Calculated properties

Crystal; Symmetry; Functional; Result
rhombohedral SnZn2Au4Cu; R-3m; r²SCAN; "states at the Fermi level per eV per atom of its element (Cu 3d) 0.10; states at the Fermi level per eV per atom of its element (Au 5d) 0.072; states at the Fermi level per eV per atom of its element (Zn 3d) 0.007; states at the Fermi level per eV per atom of its element (Sn 5s) 0.079; states at the Fermi level per eV per atom of its element (Sn 5p) 0.48"
NiPtSi2; P4mm; r²SCAN; "states at the Fermi level per eV per atom of its element (Ni 3d) 0.27; states at the Fermi level per eV per atom of its element (Pt 5d) 0.17; states at the Fermi level per eV per atom of its element (Si 3p) 0.17"
Li4CoH6; P4/mnc; r²SCAN; "states at the Fermi level per eV per atom of its element (Co 3d) 0.32; states at the Fermi level per eV per atom of its element (H 1s) 0.048"
orthorhombic MoThB4; Cmmm; r²SCAN; "states at the Fermi level per eV per atom of its element (Th 6d) 0.28; states at the Fermi level per eV per atom of its element (Th 5f) 0.30; states at the Fermi level per eV per atom of its element (Mo 4d) 0.91; states at the Fermi level per eV per atom of its element (B 2p) 0.10"